Computed values

According to GGA-PBE, FeS3 (Pnnm, orthorhombic) has a unit-cell volume (16 atoms) of 252.5 Å³.
According to GGA-PBEsol, K4Si2AsP3 (Cm, monoclinic) has a volume of the conventional unit cell of 542.2 Å³ and a number of formula units Z of 2.
At the r²SCAN level, WHfN2 (P-6m2, hexagonal) shows a cell volume V (4 atoms) of 43.82 Å³.
According to rVV10, ReWS2Te2 (P3m1, trigonal) has a unit-cell volume (Z = 1) of 131.4 Å³.
At the r²SCAN level, BeKSb (P6_3/mmc, hexagonal) shows a cell volume V (6 atoms) of 166.0 Å³ and a volume per atom of 27.67 Å³.
According to HSE, CaMg2F6 (Pnma) has a cell volume (Z = 4) of 431.6 Å³.
At the r2SCAN+rVV10 level, Ba4Te3Se (Cmmm) shows a unit cell volume of 661.8 Å³ and a number of formula units Z of 2.
At the WC level, GaFeMnMo (F-43m, cubic) shows a unit-cell volume (16 atoms) of 195.1 Å³.
At the HSE level, Pd7Ir (Fm-3m, cubic) shows a volume of the conventional unit cell of 470.9 Å³ and a number of atoms in the cell of 32.
At the r2SCAN+rVV10 level, Np3InNa2Te6 (C2/m, monoclinic) shows a cell volume of 806.6 Å³, a number of formula units Z of 2 and a volume per atom of 33.61 Å³.
At the r2SCAN+D3(BJ)-ATM level, TaRb2FrO4 (I-42m, tetragonal) shows a unit-cell volume (16 atoms) of 376.6 Å³.
At the r²SCAN level, GaSr5 (P4/mmm, tetragonal) shows a unit cell volume of 277.0 Å³ and a number of atoms in the cell of 6.
At the r²SCAN level, Ga7IrBa2 (P-4m2, tetragonal) shows a volume of the conventional unit cell of 217.8 Å³, a number of atoms in the cell of 10 and a volume per atom of 21.78 Å³.
At the HSE level, Co2Cr4CAs (P-3m1, trigonal) shows a unit cell volume of 85.90 Å³, a number of atoms in the cell of 8 and a volume per atom of 10.74 Å³.
According to GGA-PBE, Ga3In2Zr3 (P-6m2, hexagonal) has a unit cell volume (Z = 1) of 170.0 Å³ and a volume per atom of 21.24 Å³.
According to r²SCAN, ReRh2Pt (P4mm) has a unit cell volume (8 atoms) of 114.5 Å³ and a volume per atom of 14.31 Å³.
At the PET-OMat-S (machine-learned potential) level, TaHf2TiSi4 (Pmmm, orthorhombic) shows a volume of the unit cell of 132.2 Å³ and a number of formula units Z of 1.
At the r²SCAN level, OsPuB4 (Pbam, orthorhombic) shows a unit cell volume (24 atoms) of 247.4 Å³.
At the r²SCAN level, TaNiP (P-62m) shows a unit cell volume of 115.6 Å³, a number of atoms in the cell of 9 and a volume per atom of 12.85 Å³.
According to optB86b-vdW, HoScO3 (Cmcm) has a unit-cell volume of 235.2 Å³, a number of atoms in the cell of 20 and a volume per atom of 11.76 Å³.
At the MACE-MPA-0 (machine-learned potential) level, SnMgSiO5 (Cc, monoclinic) shows a unit cell volume of 392.3 Å³ and a number of formula units Z of 4.
According to r²SCAN, MgLaSi (I4/mmm, tetragonal) has a unit-cell volume of 298.1 Å³, a number of atoms in the cell of 12 and a volume per atom of 24.84 Å³.
According to r²SCAN, Ca4Bi4O8ICl3 (Cm) has a volume of the unit cell of 792.3 Å³ and a number of formula units Z of 2.
According to PET-OMat-S (machine-learned potential), Ru2LaAsP (I4mm, tetragonal) has a unit-cell volume of 184.8 Å³, a number of formula units Z of 2 and a volume per atom of 18.48 Å³.
At the GGA-PBEsol level, HfRuPdSi2 (I-4m2) shows a unit-cell volume (Z = 2) of 151.0 Å³.
At the GGA-PBEsol level, Al4SrBaS4Se4 (C222, orthorhombic) shows a volume of the unit cell of 717.1 Å³ and a number of formula units Z of 2.
According to r2SCAN+rVV10, LaCs3I4Br2 (P2_1/c, monoclinic) has a unit cell volume of 1000 Å³ and a number of formula units Z of 2.
According to GGA-PBEsol, rock-salt ScSe (Fm-3m) has a unit-cell volume of 156.9 Å³, a number of formula units Z of 4 and a volume per atom of 19.62 Å³.
At the SevenNet-l3i5+D3(BJ) (machine-learned potential) level, trigonal NbLiO3 shows a volume of the conventional unit cell (hexagonal axes) of 323.0 Å³, a number of atoms in the cell of 30 and a volume per atom of 10.77 Å³.
At the HSE level, V5NbC4 (P4/m, tetragonal) shows a volume of the conventional unit cell of 95.90 Å³ and a number of atoms in the cell of 10.
At the vdW-DF2 level, PdBaSi3 (Fmm2, orthorhombic) shows a unit cell volume (20 atoms) of 446.2 Å³ and a volume per atom of 22.31 Å³.
At the MACE-MPA-0+D3(BJ) (machine-learned potential) level, AlGaCu2Te2Se2 (C2, monoclinic) shows a cell volume (16 atoms) of 387.7 Å³ and a volume per atom of 24.23 Å³.